Compound  Symmetry  Case  Method  Remark  Result
ZrAuZn  P63/mmc  -  LDA  -  density of states within about 0.2 eV of the Fermi level 0.441 states/eV per atom
Ba2Pd5In3  Ibam  -  r²SCAN  -  volume 23.6 Å³/atom
RuPt2PdSi4  Pm  -  SevenNet-l3i5 (machine-learned potential)  -  volume 15.0 Å³/atom
Mg5CdS6(10-1) slab  C2/m  terminated by Mg5CdS6 over Mg5CdS6  r²SCAN  -  empty surface states below conduction bottom 0.20 eV; tensile surface stress averaged over directions 1.7 N/m
La3Rh7Sn2  R-3m  -  r²SCAN  -  field gradient Vzz (Sn) -15.6 ×10²¹ V/m²; field gradient's asymmetry (Sn) 0.00
CoPdCu  Imm2  -  MACE-MPA-0 (machine-learned potential)  -  bulk modulus 153 GPa
NaH2AsO4·H2O  P21/m  -  r2SCAN+rVV10  -  hole density of states mass 13 m_e; effective density of valence states at 300 K 1.2e+21 per cm³; distance to the next valence band 0.00 eV
Ba6CoSc2Ta3O18  R-3m  (10-14) surface, no spin  r2SCAN+rVV10  -  surface energy 1.31 J/m2
a-Si0.48B0.3Al0.14Sr0.08O1.7  -  -  r2SCAN+rVV10  a learned potential made the glass  longitudinal speed of sound 5.22 km/s; transverse speed of sound 3.08 km/s
Na2ScPuSe4  P2/m  -  r2SCAN+rVV10  -  energy above hull 19 meV/atom; cohesive energy 4.41 eV/atom; density 5.50 g/cm³; formation energy with spin-orbit coupling -1.777 eV/atom
Ti3TaC2N2  R-3m  (10-10) in-plane biaxial strain of +2.25%  PET-OMAD-S (machine-learned potential)  -  energy relative to the unstrained cell 15.29 meV/atom; mean in-plane stress, positive in tension 10.79 GPa
NaTl3Zn2F8  P-3m1  -  r²SCAN  -  electrons per atom (filled shells, Tl 6s) 1.9; band centre from the valence band top (filled shells, Tl 6s) -1.88 eV; electrons per atom (filled shells, Tl 6p) 0.4; band centre from the valence band top (filled shells, Tl 6p) -2.75 eV; electrons per atom (filled shells, Zn 3d) 9.9; band centre from the valence band top (filled shells, Zn 3d) -3.40 eV
Na3SbO3  I-43m  H at an interstitial site (H_i)  r2SCAN with HSE06 band edges  -  transition level above valence band (+1/0) 2.20 eV; transition level below conduction band (+1/0) 1.88 eV; transition level above valence band (0/-1) 2.30 eV; transition level below conduction band (0/-1) 1.79 eV
Mg2RuCu  P4/mmm  (110) in-plane biaxial strain of +3%  r²SCAN  -  density of states within about 0.2 eV of the Fermi level 0.453 states/eV per atom; mean Fermi velocity 4.534 10⁵ m/s; energy relative to the unstrained cell 14.99 meV/atom; mean in-plane stress, positive in tension 5.264 GPa
anti-Th3P4-type Tb4Bi3(110) slab  -  terminated by Bi over Tb and, on the other side, terminated by Tb over Bi  r2SCAN+rVV10  -  mean surface energy 1.09 J/m²; mean tensile surface stress averaged over directions 0.6 N/m
Ba6Ni7F26  Immm  -  r2SCAN+U and HSE06  has imaginary modes  electronic permittivity 2.45; ionic permittivity 7.48; refractive index 1.57; birefringence 0.013; reflectance below the gap 0.049; electronic polarisability 41.9 Å³ per formula unit